Calculated properties

[r2SCAN+U+rVV10] Rb3Tl3MnCl8 (rubidium thallium manganese chloride) (space group R-3m, #166): unit-cell volume (hexagonal axes, 45 atoms) = 1539 Å³
[r2SCAN] vanadium disulfide (space group Ibam, #72): unit-cell volume (Z = 4) = 328.9 Å³, volume per atom = 27.41 Å³
[PBE] GeSc2Se2Te2 (space group I-4m2, #119): unit-cell volume (14 atoms) = 376.1 Å³
[SevenNet-0 (machine-learned potential)] ZrHf3TaCo intermetallic (space group Imm2, #44): unit-cell volume = 471.5 Å³, number of atoms in the cell = 24
[PBE] Ca3MoN4 (calcium molybdenum nitride) (space group I-42m, #121): unit-cell volume = 273.6 Å³, number of formula units Z = 2
[PET-OMat-S (machine-learned potential)] layered hexagonal aluminum nitride: unit-cell volume = 39.69 Å³, number of atoms in the cell = 4
[PBEsol] Sc2Se (scandium selenide) (space group P4/nmm, #129): unit-cell volume (6 atoms) = 128.3 Å³, volume per atom = 21.38 Å³
[PBEsol+D3] CaN6 (calcium nitride) (space group P21/m, #11): unit-cell volume = 177.0 Å³, number of atoms in the cell = 14, volume per atom = 12.64 Å³
[PBE] HfSnO4 (hafnium tin oxide) (space group Cmmm, #65): unit-cell volume = 152.0 Å³, number of formula units Z = 2
[r2SCAN] V2MoMn intermetallic (space group F-43m, #216): unit-cell volume = 207.8 Å³, number of atoms in the cell = 16, volume per atom = 12.99 Å³
[PBEsol] Ba2LaCu2VO8 (space group P4/mmm, #123): unit-cell volume (14 atoms) = 176.4 Å³
[r2SCAN] Cd5S4Se (space group R3m, #160): unit-cell volume (hexagonal axes) = 781.4 Å³, number of formula units Z = 3
[rVV10] ordered GaSe0.5S0.5 (space group R3m, #160): unit-cell volume (hexagonal axes, 24 atoms) = 575.2 Å³
[vdW-DF-cx] Ba2Zn2PSbF2 (space group P4mm, #99): unit-cell volume = 172.3 Å³, number of atoms in the cell = 8, volume per atom = 21.54 Å³
[LDA] Ca2Hf3O8 (calcium hafnium oxide) (space group C2/m, #12): unit-cell volume = 349.7 Å³, number of formula units Z = 2
[MACE-MPA-0+D3(BJ) (machine-learned potential)] ordered Cd0.25Zn0.75O (space group P-43m, #215): unit-cell volume (8 atoms) = 105.1 Å³, volume per atom = 13.14 Å³
[GFN1-xTB (tight binding)] AlB3N3P (space group Cm): unit-cell volume (Z = 2) = 183.2 Å³
[PBEsol] Ni3Al2 intermetallic (space group Fdd2, #43): unit-cell volume = 460.7 Å³, number of formula units Z = 8
[r2SCAN] Pb3Si5 (lead silicide) (space group Pmm2, #25): unit-cell volume = 214.8 Å³, number of formula units Z = 1
[r2SCAN+rVV10] Ag8GeTe6 (space group P1, #1): unit-cell volume (15 atoms) = 383.2 Å³
[r2SCAN+rVV10] MgAuBr (magnesium gold bromide) (space group P-3m1, #164): unit-cell volume (6 atoms) = 139.0 Å³, volume per atom = 23.16 Å³
[HSE06] LiTiRhGe (lithium titanium rhodium germanide) (space group F-43m, #216): unit-cell volume (16 atoms) = 215.2 Å³
[r2SCAN] Pb3Te2Br2 (space group C2/m, #12): unit-cell volume (14 atoms) = 536.3 Å³
[PET-MAD-S 1.6 (machine-learned potential)] ordered SnPbSe0.5S1.5 (space group P4/mmm, #123): unit-cell volume = 212.1 Å³, number of atoms in the cell = 8, volume per atom = 26.52 Å³
[optB86b-vdW] hafnium tritelluride (space group P21/m, #11): unit-cell volume (8 atoms) = 229.8 Å³
[r2SCAN] HfCu2As2 (hafnium copper arsenide) (space group P-3m1, #164): unit-cell volume (Z = 1) = 84.30 Å³
[r2SCAN+rVV10] K14In4O13 (potassium indium oxide) (space group P21/c, #14): unit-cell volume = 1252 Å³, number of atoms in the cell = 62, volume per atom = 20.19 Å³
[r2SCAN] Ba2Sc8Mg3Ir5 intermetallic (space group I4/mmm, #139): unit-cell volume (Z = 2) = 822.2 Å³, volume per atom = 22.84 Å³
[SCAN+rVV10] RbKAuAs (rubidium potassium gold arsenide) (space group Ama2, #40): unit-cell volume = 487.2 Å³, number of formula units Z = 4
[HISS+SOC] CaPtSiN (space group P4/nmm, #129): unit-cell volume = 125.5 Å³, number of atoms in the cell = 8
[r2SCAN+rVV10] silver(II) hexafluoroantimonate (space group P-1, #2): unit-cell volume = 205.1 Å³, number of formula units Z = 1
[PET-OMat-S (machine-learned potential)] CaLa2FeO6 (calcium lanthanum iron oxide) (space group R-3, #148): unit-cell volume (hexagonal axes, 30 atoms) = 402.0 Å³